First-principles data

lanthanum monoxide (LaO) [Fddd] | r2SCAN+rVV10 | vibrational entropy (50 K): 7.0 J/(mol K) | vibrational entropy (100 K): 19.8 J/(mol K) | vibrational entropy (200 K): 42.6 J/(mol K) | vibrational entropy (298 K): 59.4 J/(mol K) | vibrational entropy (600 K): 92.0 J/(mol K) | vibrational entropy (1000 K): 117.0 J/(mol K)
GdFe2B2 [I4/mmm] | PBEsol+DMFT | electronic heat capacity coefficient γ: 24.175 mJ/(mol K²)
Ti4AlC2Sb [P-6m2] | r²SCAN | energy above hull: 43 meV/atom | cohesive energy: 5.77 eV/atom | states at Fermi level: 0.36 per eV per atom | unenhanced Sommerfeld coefficient: 6.72 mJ/(mol K²) | density: 5.25 g/cm³ | formation energy with spin-orbit coupling: -0.761 eV/atom
LaCoP [I41md], ε_biax = -0.8% in the (001) plane | PBEsol+DMFT | electronic heat capacity coefficient γ: 11.256 mJ/(mol K²)
RuIrO4 [Cmmm] | PBEsol+DMFT | electronic heat capacity coefficient γ: 11.208 mJ/(mol K²)
Ta2NbSi2C5 [P3m1] | PBEsol+DMFT | electronic heat capacity coefficient γ: 11.06 mJ/(mol K²)
SrCuAgGe2 [I-4m2] | r²SCAN | energy above hull: 34 meV/atom | cohesive energy: 3.61 eV/atom | states at Fermi level: 0.30 per eV per atom | unenhanced Sommerfeld coefficient: 3.55 mJ/(mol K²) | density: 6.70 g/cm³
Tl2RhF6 [Fm-3m] | PBEsol+DMFT | electronic heat capacity coefficient γ: 26.046 mJ/(mol K²)